## SrAl2SnSi (space group I4mm)
PBEsol results
atomic volume: 22.8 Å3/atom

## Y3Ni2ZnN (space group Fd-3m)
r2SCAN results
atomic volume: 17.1 Å3/atom

## CuAgAuAl (space group F-43m)
r2SCAN results
atomic volume: 15.1 Å3/atom

## Co4Nb3V (space group I4/mmm)
PET-OMat-S (machine-learned potential) results
atomic volume: 13.6 Å3/atom